AuYSrSe3 (P2_1/m) by r2SCAN+rVV10 => unit-cell volume 307.3 Å³, number of atoms in the cell 12, volume per atom 25.61 Å³
RuB (P-6m2) by PBEsol => unit-cell volume (2 atoms) 19.84 Å³, volume per atom 9.919 Å³
AlGa3N2P2 (Cm) by PET-OMat-S (machine-learned potential) => unit-cell volume 251.4 Å³, number of formula units Z 2, volume per atom 15.71 Å³
Cd2Pb2SSe3 (Cm) by r2SCAN => unit-cell volume 406.5 Å³, number of formula units Z 2
TiZrPb2O6 (I4mm) by PBE+U => unit-cell volume 277.6 Å³, number of atoms in the cell 20
SnAgY2 (P4/mmm) by PET-OMAD-S (machine-learned potential) => unit-cell volume 97.07 Å³, number of atoms in the cell 4, volume per atom 24.27 Å³
rock-salt ScSe by SevenNet-l3i5 (machine-learned potential) => unit-cell volume (8 atoms) 164.6 Å³
Al2AsSb (R3m) by MACE-MPA-0+D3(BJ) (machine-learned potential) => unit-cell volume (hexagonal axes) 305.9 Å³, number of atoms in the cell 12, volume per atom 25.49 Å³
NbLuO4 (Cmmm) by r2SCAN => unit-cell volume (12 atoms) 154.0 Å³
As8S9Cl2 (Cm) by r2SCAN+D4 => unit-cell volume (38 atoms) 1022 Å³
BiGa4In9P12 (R3) by r2SCAN => unit-cell volume (hexagonal axes) 1933 Å³, number of formula units Z 3
Cs2CuSbBr6 (Amm2) by HSEsol => unit-cell volume 679.0 Å³, number of atoms in the cell 20, volume per atom 33.95 Å³
Zr2LaMg3 (P4/mmm) by SevenNet-l3i5 (machine-learned potential) => unit-cell volume (Z = 1) 148.0 Å³, volume per atom 24.67 Å³
spinel TiS2 by PET-OMat-S (machine-learned potential) => unit-cell volume 948.3 Å³, number of atoms in the cell 48
Mn2AgCsI8 (R-3) by r2SCAN+U+rVV10 => unit-cell volume (hexagonal axes) 1388 Å³, number of atoms in the cell 36
TlYGe (Cmcm) by PET-OMat-S (machine-learned potential) => unit-cell volume (Z = 4) 294.0 Å³